[PBEsol] Sn₂AuCo₃, (101̄0) slab, ≈11-Å-thick layer with the outermost Sn substituted by Bi, indices in the ordered crystal's lattice basis: net magnetization = 0.36 Bohr magnetons per atom
[optB88-vdW] trigonal Ta₂CSeS [P321]: net magnetization = 0.00 Bohr magnetons per atom
[SCAN] cubic thallium manganese chloride (remark: in its own antiferromagnetic order): net magnetization = 0.00 Bohr magnetons per atom
[r2SCAN+U] Cs3TlPu2Cl9 [C2/m]: net magnetization = 0.73 Bohr magnetons per atom